First-principles data

Ra$_{3}$PI$_{2}$ in C2/m, No. 12
functional: r2SCAN+rVV10
P 3p PDOS per atom integrated over occupied states: 4.9
phosphorus 3p band centre (filled states only, Fermi level at zero): -2.32 eV
I 5p PDOS per atom integrated over occupied states: 5.7
iodine 5p band centre (filled states only, Fermi level at zero): -5.54 eV

Ga$_{3}$Pt$_{4}$Ca$_{2}$Sb in P-4m2, No. 115
functional: DFT-r2SCAN
absorption cross section per unit volume of a small sphere in water from 400 to 700 nm: 25 μm²/μm³
absorption cross section per unit volume of a small sphere in water from 700 to 1350 nm: 4.2 μm²/μm³